{"compound": "monoclinic chromium(II) fluoride", "space_group": "C2/m", "method": "GGA-PBE", "unit cell volume [Å³]": 397.0, "number of formula units Z": 8, "volume per atom [Å³]": 16.54}
{"compound": "rock-salt AgBr", "space_group": "Fm-3m", "method": "GFN1-xTB (tight binding)", "cell volume [Å³]": 201.1, "number of atoms in the cell": 8}
{"compound": "cubic Cd3HgS4", "space_group": "P-43m", "method": "WC", "volume of the conventional unit cell [Å³]": 199.1, "number of atoms in the cell": 8, "volume per atom [Å³]": 24.88}
{"compound": "rhombohedral AsSc2Te", "space_group": "R-3m", "method": "AM05", "volume of the conventional unit cell (hexagonal axes, Z = 3) [Å³]": 266.5}